## Mg2OSe in Pmmn
an optimally tuned hybrid (PBE-based, with a spin-orbit correction) results
calculated excess of the least direct gap over the band gap, by the optimally tuned hybrid: 0.03 eV